Nb(110)/Si-terminated CoSi(111) (FeSi structure) by r2SCAN+rVV10 -> spacing 1.63 Å